| Crystal | Space group | Functional | Remark | Result |
|---|---|---|---|---|
| monoclinic CdZn₂Mg₄O₇ | C2/m | SevenNet-l3i5 (machine-learned potential) | - | conventional cell volume (28 atoms) 293.0 Å³ |
| orthorhombic TaSbO₅ | Pmc2₁ | DFT-PBEsol | doubtful: a reported test of magnetic order or of stability may not show what is said of it | conventional cell volume (Z = 2) 192.9 Å³ |